Computed values

| Crystal | Symmetry | Method | Result |
|---|---|---|---|
| CoCO3 | #62 | r2SCAN+U | mh* along b 4.9 m_e; effective mass of holes in the a direction 8.5 m_e; hole effective mass along c 8.7 m_e |
| CsCuMnSe2 | #67 | r2SCAN+rVV10 | effective mass of holes in the a direction 1.4 m_e; hole effective mass along c 2.2 m_e; mh* along b 4.9 m_e |
| C17H13BrO2Se | #2 | r2SCAN+rVV10 | effective mass of holes in the a direction 2.9 m_e; mh* at 6° from [01−1] 18 m_e |
| Ba3Lu2IrO9 | P-3m1 | r2SCAN meta-GGA | basal-plane hole effective mass 2.7 m_e; hole effective mass along c 4.5 m_e |